At the r2SCAN+rVV10 level, P-6m2 WN(10-10) on I4/mcm CsN3(110) shows a shortest interatomic distance across the interface of 3.40 Å and an interface dipole of 1.60 eV.

According to DFT (r2SCAN), La$_2$Co (space group Pnma) has a NN La–Co separation of 2.29 Å.

At the DFT (r2SCAN) level, Ca$_5$Ir$_{19}$P$_{12}$ (space group P$\bar{6}$2m) shows an interband ε$_2$ at 0.5 eV of 42, an interband ε$_2$ at 0.75 eV of 38, an interband ε$_2$ at 1 eV of 28, an interband ε$_2$ at 1.25 eV of 24, an interband ε$_2$ at 1.5 eV of 20 and an interband ε$_2$ at 2 eV of 17.

According to r2SCAN+rVV10, R$\bar{3}$m SrSn$_2$As$_2$(0001) on Pnma BiF$_3$(100) (remark: this method failed a lab check: work of separation) has a work of separation per unit area of 0.37 J m-2.

At the DFT (r2SCAN) level, Ba$_2$GaSbO$_6$ (space group Fm$\bar{3}$m) shows an average Ba Bader charge of 1.58 e, an average Ga Bader charge of 2.04 e, an average Sb Bader charge of 3.02 e and an average O Bader charge of -1.37 e.

At the DFT (r2SCAN) level, TbPd₂Ge₂ (space group No. 139) shows a mean Bader basin volume V$_{Bader}$ of Tb of 17.6 Å^3, a mean Bader basin volume V$_{Bader}$ of Pd of 18.9 Å^3 and a mean Bader basin volume V$_{Bader}$ of Ge of 17.8 Å^3.

At the r2SCAN+rVV10 level, Ba$_2$InBiP (space group P2$_1$/m) shows a density of electronic states at ε$_F$ of 0.51 per eV per atom.

According to r2SCAN + SOC, C$_{14}$H$_{15}$BrO (space group P2$_1$) has an energy separation of the spin-split valence bands of 4 meV and a spin splitting of the conduction band of 0.00 meV.